Calculated properties

According to rVV10, cubic VTe2 (space group Pa-3, #205) has a magnetic moment of 2.99 μB per formula unit.

At the r2SCAN+U level, hexagonal ZrV2O7 (space group P63/mmc, #194) shows a total magnetic moment per formula unit of 0.00 μB.